Computed values

r²SCAN predicts that BaPdAg₂Ga₄ (space group No. 166) has an energy above hull (E_hull) of 133 meV/atom, a cohesive energy (E_coh) of 3.21 eV/atom, a Fermi-level density of states of 0.41 per eV per atom, a γ_band of 7.68 mJ/(mol K²) and a mass per unit volume of 7.40 g/cm^3.

r²SCAN gives NaP₂TeO₈ (space group No. 12) an energy above hull (E_hull) of 79 meV/atom, a cohesive energy (E_coh) of 4.61 eV/atom, a Fermi-level density of states of 0.16 per eV per atom, a γ_band of 4.6 mJ/(mol K²), a mass per unit volume of 3.54 g/cm^3 and a formation energy per atom including spin-orbit coupling of -1.868 eV/atom.

r²SCAN predicts that Ba₂Sn₃ (space group No. 64) has an energy above hull (E_hull) of 88 meV/atom, a cohesive energy (E_coh) of 3.44 eV/atom, a Fermi-level density of states of 0.59 per eV per atom, a γ_band of 7.00 mJ/(mol K²), a mass per unit volume of 5.89 g/cm^3 and a formation energy per atom including spin-orbit coupling of -0.670 eV/atom.

r²SCAN predicts that ZrNb₅ (space group No. 65) has an energy above hull (E_hull) of 54 meV/atom, a cohesive energy (E_coh) of 6.25 eV/atom, a Fermi-level density of states of 1.52 per eV per atom, a γ_band of 21.48 mJ/(mol K²) and a mass per unit volume of 8.21 g/cm^3.

r²SCAN predicts that Mg2Ni3As (space group R-3m) has an energy above hull (E_hull) of 18 meV/atom, a cohesive energy (E_coh) of 3.74 eV/atom, a Fermi-level density of states of 0.54 per eV per atom, a γ_band of 7.62 mJ/(mol K²) and a mass per unit volume of 6.18 g/cm^3.

r²SCAN gives Zr3Ti3CoAs2 (space group P-62m) an energy above hull (E_hull) of 16 meV/atom, a cohesive energy (E_coh) of 5.43 eV/atom, a Fermi-level density of states of 1.01 per eV per atom, a γ_band of 21.51 mJ/(mol K²) and a mass per unit volume of 6.64 g/cm^3.

r²SCAN predicts that Ca₃Ga₂GeSi (space group No. 44) has an energy above hull (E_hull) of 0.0 meV/atom, a cohesive energy (E_coh) of 3.58 eV/atom, a Fermi-level density of states of 0.24 per eV per atom, a γ_band of 3.92 mJ/(mol K²) and a mass per unit volume of 3.60 g/cm^3.

r²SCAN gives ZrTaV₂Ge₂ (space group No. 99) an energy above hull (E_hull) of 23 meV/atom, a cohesive energy (E_coh) of 5.72 eV/atom, a Fermi-level density of states of 0.42 per eV per atom, a γ_band of 5.88 mJ/(mol K²), a mass per unit volume of 8.98 g/cm^3 and a formation energy per atom including spin-orbit coupling of -0.592 eV/atom.

r²SCAN gives La4Pd12In (space group Im-3m) an energy above hull (E_hull) of 0.0 meV/atom, a cohesive energy (E_coh) of 4.79 eV/atom, a Fermi-level density of states of 0.32 per eV per atom, a γ_band of 12.8 mJ/(mol K²) and a mass per unit volume of 9.84 g/cm^3.

r²SCAN gives SrCu₂Zn₃ (space group No. 63) an energy above hull (E_hull) of 0.0 meV/atom, a cohesive energy (E_coh) of 2.54 eV/atom, a Fermi-level density of states of 0.38 per eV per atom, a γ_band of 5.40 mJ/(mol K²) and a mass per unit volume of 6.45 g/cm^3.

r²SCAN predicts that CoIrSn₄ (space group No. 123) has an energy above hull (E_hull) of 41 meV/atom, a cohesive energy (E_coh) of 4.26 eV/atom, a Fermi-level density of states of 0.40 per eV per atom, a γ_band of 5.70 mJ/(mol K²), a mass per unit volume of 9.83 g/cm^3 and a formation energy per atom including spin-orbit coupling of -0.099 eV/atom.

r²SCAN predicts that Y₆PtSe₃S₂ (space group No. 12) has an energy above hull (E_hull) of 14 meV/atom, a cohesive energy (E_coh) of 5.66 eV/atom, a Fermi-level density of states of 0.45 per eV per atom, a γ_band of 12.8 mJ/(mol K²), a mass per unit volume of 6.11 g/cm^3 and a formation energy per atom including spin-orbit coupling of -2.002 eV/atom.